DFT results

compound; symmetry; method; result; expt.
sulvanite-type copper tantalum selenide; -; r²SCAN; "conduction-band density-of-states effective mass 2.7 mₑ; NC (300 K) 1.1e+20 cm⁻³; energy separation between the two lowest conduction bands 0.47 eV; effective mass of a hole (m*h) 0.83 mₑ; density of states effective mass of holes 1.9 mₑ; Nv at 300 K 6.4e+19 cm⁻³"; -
monoclinic C6H19N4O7P; P2_1; r2SCAN+rVV10; "conduction-band density-of-states effective mass 8.1 mₑ; NC (300 K) 5.7e+20 cm⁻³; energy separation between the two lowest conduction bands 0.00 eV; effective mass of a hole (m*h) 25 mₑ; density of states effective mass of holes 14 mₑ; Nv at 300 K 1.3e+21 cm⁻³"; -
C11H8ClN3O; P-1; r2SCAN+rVV10; "conduction-band density-of-states effective mass 7.3 mₑ; NC (300 K) 4.9e+20 cm⁻³; energy separation between the two lowest conduction bands 0.03 eV; effective mass of a hole (m*h) 5.8 mₑ; density of states effective mass of holes 5.3 mₑ; Nv at 300 K 3.1e+20 cm⁻³"; -
H3PO4; P21/c; r2SCAN+rVV10; "conduction-band density-of-states effective mass 0.52 mₑ; NC (300 K) 9.4e+18 cm⁻³; energy separation between the two lowest conduction bands 1.07 eV; effective mass of a hole (m*h) 4.5 mₑ; density of states effective mass of holes 5.0 mₑ; Nv at 300 K 2.8e+20 cm⁻³"; -
rhombohedral Sr4TeS3; R-3m; r2SCAN+rVV10; "conduction-band density-of-states effective mass 1.0 mₑ; NC (300 K) 2.5e+19 cm⁻³; energy separation between the two lowest conduction bands 0.80 eV; effective mass of a hole (m*h) 1.2 mₑ; density of states effective mass of holes 2.3 mₑ; Nv at 300 K 8.9e+19 cm⁻³"; -
Rb2MgBrCl3; Immm; r2SCAN+rVV10; "conduction-band density-of-states effective mass 0.40 mₑ; NC (300 K) 6.3e+18 cm⁻³; energy separation between the two lowest conduction bands 0.86 eV; effective mass of a hole (m*h) 1.6 mₑ; density of states effective mass of holes 3.2 mₑ; Nv at 300 K 1.4e+20 cm⁻³"; -
trigonal NiVBr6; P-31m; r2SCAN+U+rVV10; "conduction-band density-of-states effective mass 5.7 mₑ; NC (300 K) 3.4e+20 cm⁻³; ΔE to next CB (same spin) 0.00 eV; E_CBM(opposite spin) − E_CBM 1.19 eV; effective mass of a hole (m*h) 1.7 mₑ; density of states effective mass of holes 2.2 mₑ"; -
Fe-langasite Sr3Fe3TaSi2O14; -; r2SCAN+U; "conduction-band density-of-states effective mass 5.8 mₑ; NC (300 K) 3.5e+20 cm⁻³; ΔE to next CB (same spin) 0.00 eV; E_CBM(opposite spin) − E_CBM 0.11 eV; effective mass of a hole (m*h) 5.4 mₑ; density of states effective mass of holes 2.8 mₑ"; -
trigonal RbPbCrCl6; P312; r2SCAN+U+rVV10; "conduction-band density-of-states effective mass 11 mₑ; NC (300 K) 8.8e+20 cm⁻³; ΔE to next CB (same spin) 0.01 eV; effective mass of a hole (m*h) 36 mₑ; density of states effective mass of holes 18 mₑ; Nv at 300 K 2e+21 cm⁻³"; -
monoclinic Li2SrCeCl8; P2/m; r2SCAN+rVV10; "conduction-band density-of-states effective mass 37 mₑ; NC (300 K) 5.6e+21 cm⁻³; energy separation between the two lowest conduction bands 0.09 eV; effective mass of a hole (m*h) 14 mₑ; density of states effective mass of holes 15 mₑ; Nv at 300 K 1.5e+21 cm⁻³"; -
triclinic C6H10CuN8O6; P-1; r2SCAN+rVV10; "conduction-band density-of-states effective mass 9.3 mₑ; NC (300 K) 7.1e+20 cm⁻³; ΔE to next CB (same spin) 1.78 eV; E_CBM(opposite spin) − E_CBM 1.86 eV; effective mass of a hole (m*h) 25 mₑ; density of states effective mass of holes 11 mₑ"; -
Na2CoF4; Pbam; r2SCAN+U; "conduction-band density-of-states effective mass 24 mₑ; NC (300 K) 2.9e+21 cm⁻³; ΔE to next CB (same spin) 0.92 eV; effective mass of a hole (m*h) 31 mₑ; density of states effective mass of holes 17 mₑ; Nv at 300 K 1.7e+21 cm⁻³"; -
orthorhombic lithium orthovanadate; Pmn2_1; r²SCAN; "conduction-band density-of-states effective mass 25 mₑ; NC (300 K) 3.2e+21 cm⁻³; energy separation between the two lowest conduction bands 0.00 eV; effective mass of a hole (m*h) 5.1 mₑ; density of states effective mass of holes 6.4 mₑ; Nv at 300 K 4.1e+20 cm⁻³"; -
orthorhombic cadmium telluride; Pmmn; r2SCAN+rVV10; "conduction-band density-of-states effective mass 0.14 mₑ; NC (300 K) 1.2e+18 cm⁻³; energy separation between the two lowest conduction bands 0.57 eV; effective mass of a hole (m*h) 0.64 mₑ; density of states effective mass of holes 1.0 mₑ; Nv at 300 K 2.7e+19 cm⁻³"; CdTe (F-43m): hole mass = 0.72 m_e
triclinic Gd6RhCl10; P-1; r2SCAN+rVV10; "conduction-band density-of-states effective mass 8.3 mₑ; NC (300 K) 6e+20 cm⁻³; ΔE to next CB (same spin) 0.26 eV; effective mass of a hole (m*h) 2.7 mₑ; density of states effective mass of holes 2.9 mₑ; Nv at 300 K 1.3e+20 cm⁻³"; -
cubic RhSbF6; Fm-3m; r²SCAN; "conduction-band density-of-states effective mass 7.8 mₑ; NC (300 K) 5.5e+20 cm⁻³; energy separation between the two lowest conduction bands 0.00 eV; effective mass of a hole (m*h) 8.0 mₑ; density of states effective mass of holes 25 mₑ; Nv at 300 K 3.2e+21 cm⁻³"; -
Sr2ScAlO5; Ima2; r²SCAN; "conduction-band density-of-states effective mass 0.56 mₑ; NC (300 K) 1e+19 cm⁻³; energy separation between the two lowest conduction bands 0.60 eV; effective mass of a hole (m*h) 0.99 mₑ; density of states effective mass of holes 2.3 mₑ; Nv at 300 K 8.6e+19 cm⁻³"; -
zincblende silicon carbide; -; r²SCAN; "conduction-band density-of-states effective mass 0.67 mₑ; NC (300 K) 1.4e+19 cm⁻³; energy separation between the two lowest conduction bands 3.08 eV; effective mass of a hole (m*h) 0.65 mₑ; density of states effective mass of holes 3.3 mₑ; Nv at 300 K 1.5e+20 cm⁻³"; hole mass = 0.45 m_e (3C)
Rb2Zn2Se2S; C2/m; r2SCAN+rVV10; "conduction-band density-of-states effective mass 0.25 mₑ; NC (300 K) 3.1e+18 cm⁻³; energy separation between the two lowest conduction bands 0.93 eV; effective mass of a hole (m*h) 1.2 mₑ; density of states effective mass of holes 3.6 mₑ; Nv at 300 K 1.7e+20 cm⁻³"; -
triclinic C23H16O; P-1; r2SCAN+rVV10; "conduction-band density-of-states effective mass 14 mₑ; NC (300 K) 1.2e+21 cm⁻³; energy separation between the two lowest conduction bands 0.10 eV; effective mass of a hole (m*h) 11 mₑ; density of states effective mass of holes 8.3 mₑ; Nv at 300 K 6e+20 cm⁻³"; -
orthorhombic InSbS4; Imma; r²SCAN; "conduction-band density-of-states effective mass 0.52 mₑ; NC (300 K) 9.5e+18 cm⁻³; energy separation between the two lowest conduction bands 0.24 eV; effective mass of a hole (m*h) 1.0 mₑ; density of states effective mass of holes 3.8 mₑ; Nv at 300 K 1.9e+20 cm⁻³"; -
tetragonal K2AtF; P4/nmm; r2SCAN+rVV10; "conduction-band density-of-states effective mass 0.34 mₑ; NC (300 K) 5e+18 cm⁻³; energy separation between the two lowest conduction bands 1.05 eV; effective mass of a hole (m*h) 2.2 mₑ; density of states effective mass of holes 4.7 mₑ; Nv at 300 K 2.6e+20 cm⁻³"; -
Rb2BaSnO4; I-4; r²SCAN; "conduction-band density-of-states effective mass 0.45 mₑ; NC (300 K) 7.5e+18 cm⁻³; energy separation between the two lowest conduction bands 3.04 eV; effective mass of a hole (m*h) 6.9 mₑ; density of states effective mass of holes 15 mₑ; Nv at 300 K 1.5e+21 cm⁻³"; -
Ca4SnS5; I4/mmm; r²SCAN; "conduction-band density-of-states effective mass 0.74 mₑ; NC (300 K) 1.6e+19 cm⁻³; energy separation between the two lowest conduction bands 0.89 eV; effective mass of a hole (m*h) 0.12 mₑ; density of states effective mass of holes 0.58 mₑ; Nv at 300 K 1.1e+19 cm⁻³"; -